Task: estimate the MACE-MPA-0 (machine-learned potential) result for orthorhombic Al1 As1 In1 P1 (Pmm2, #25).
Answer: conventional cell volume 99.03 Å³ and number of atoms in the cell 4

Q: What does PBEsol give for cubic monostrontium ruthenate (Pm-3m, #221)?
A: The conventional cell volume is 59.56 Å³ and the number of atoms in the cell is 5.

Q: What does PET-OMat-S (machine-learned potential) give for BeCdO2 (I-42d)?
A: The conventional cell volume is 172.6 Å³, the number of formula units Z is 4 and the volume per atom is 10.79 Å³.

Q: What does EAM (force field) give for cubic Cu1 Ti3 (Pm-3n, #223)?
A: The conventional cell volume is 131.7 Å³, the number of atoms in the cell is 8 and the volume per atom is 16.46 Å³.

Q: What does r2SCAN give for monoclinic Al1 In5 O4 (C2/m, #12)?
A: The conventional cell volume (40 atoms) is 660.8 Å³.

Q: What does PET-MAD-S 1.6 (machine-learned potential) give for monoclinic Al3 B2 N6 Y1 (Cm, #8)?
A: The conventional cell volume (24 atoms) is 255.4 Å³ and the volume per atom is 10.64 Å³.

Task: estimate the r2SCAN+rVV10 result for orthorhombic Ba3 O2 Te1 (Immm, #71).
Answer: conventional cell volume 340.8 Å³ and number of formula units Z 2

Q: What does r2SCAN+U give for orthorhombic Co2 Mg5 O8 (Immm, #71)?
A: The conventional cell volume is 291.9 Å³ and the number of formula units Z is 2.

Task: estimate the r2SCAN result for monoclinic B1 Co1 La1 O4 (Pm, #6).
Answer: conventional cell volume (7 atoms) 84.49 Å³ and volume per atom 12.07 Å³

Task: estimate the PET-OMAD-S (machine-learned potential) result for monoclinic trilithium niobate (Li3NbO4) (P2/c, #13).
Answer: conventional cell volume 147.7 Å³, number of atoms in the cell 16 and volume per atom 9.229 Å³

Task: estimate the r2SCAN result for cubic Be3 Ni4 Si1 (Im-3m, #229).
Answer: conventional cell volume (Z = 2) 148.8 Å³ and volume per atom 9.300 Å³

Q: What does r2SCAN give for monoclinic indium sesquiselenide (In2Se3) (C2/m, #12)?
A: The conventional cell volume is 550.6 Å³ and the number of formula units Z is 4.

Task: estimate the HSEsol result for triclinic As1 Se2 Te1 (P1, #1).
Answer: conventional cell volume 270.5 Å³ and number of atoms in the cell 8

Q: What does PBEsol give for trigonal K3 Pt2 Ti1 (P-3m1, #164)?
A: The conventional cell volume (Z = 1) is 227.8 Å³.

Q: What does r2SCAN give for orthorhombic Ga4 Lu2 Mn3 Ni1 (C222, #21) (remark: not the ground state; doubtful)?
A: The conventional cell volume (Z = 2) is 346.2 Å³.

Q: What does SevenNet-l3i5 (machine-learned potential) give for Heusler VCo2Si?
A: The conventional cell volume is 182.8 Å³ and the number of atoms in the cell is 16.

Task: estimate the optB88-vdW result for fcc palladium.
Answer: conventional cell volume 61.76 Å³ and number of atoms in the cell 4

Q: What does r2SCAN give for hexagonal Cu1 Ge1 Sc1 (P-62m, #189)?
A: The conventional cell volume (Z = 3) is 144.9 Å³ and the volume per atom is 16.10 Å³.

Q: What does r2SCAN give for monoclinic Ac3 Mn2 N6 Pu1 (C2/m, #12)?
A: The conventional cell volume (Z = 2) is 425.5 Å³.

Task: estimate the PBEsol result for orthorhombic Cd1 Hg3 Se4 (Pmn21, #31).
Answer: conventional cell volume 461.6 Å³ and number of atoms in the cell 16

Q: What does HSE06 give for tetragonal Ga1 In1 N4 Sc2 (P4mm, #99)?
A: The conventional cell volume is 90.01 Å³, the number of formula units Z is 1 and the volume per atom is 11.25 Å³.

Q: What does PET-OMat-S (machine-learned potential) give for monoclinic Cd6 S1 Se2 Te3 (C2/m, #12)?
A: The conventional cell volume is 618.3 Å³, the number of formula units Z is 2 and the volume per atom is 25.76 Å³.

Q: What does r2SCAN+rVV10 give for EuI2 (Pbca)?
A: The conventional cell volume is 951.4 Å³ and the number of atoms in the cell is 24.

Task: estimate the r2SCAN result for tetragonal Ag3 Al4 In8 Pt3 (P4/mmm, #123).
Answer: conventional cell volume (18 atoms) 381.1 Å³

Task: estimate the HSE12 result for hexagonal Br1 Fr6 I1 S2 (P-6m2, #187).
Answer: conventional cell volume 563.1 Å³ and number of atoms in the cell 10

Q: What does r2SCAN+rVV10 give for β-SnSe (Cmcm)?
A: The conventional cell volume is 211.5 Å³ and the number of atoms in the cell is 8.

Q: What does PBEsol give for cubic Bi1 P3 Y4 (Pm-3m, #221)?
A: The conventional cell volume (Z = 1) is 193.2 Å³.

Q: What does r2SCAN give for cubic Ga1 Re1 Rh1 V1 (F-43m, #216)?
A: The conventional cell volume is 219.5 Å³, the number of formula units Z is 4 and the volume per atom is 13.72 Å³.

Task: estimate the r2SCAN+rVV10 result for monoclinic Cd3 Cl16 Hg1 Li8 (C2/m, #12).
Answer: conventional cell volume 1192 Å³ and number of atoms in the cell 56

Task: estimate the r2SCAN result for CsRb6KO (P1).
Answer: conventional cell volume 655.6 Å³ and number of atoms in the cell 9

Task: estimate the rigid-ion Morse (force field) result for ilmenite-type zinc tin trioxide (R-3, #148).
Answer: conventional cell volume (hexagonal axes) 336.6 Å³ and number of atoms in the cell 30

Q: What does PET-OMat-S (machine-learned potential) give for orthorhombic Co1 O5 Sr1 Y2 (Immm, #71)?
A: The conventional cell volume (18 atoms) is 244.7 Å³.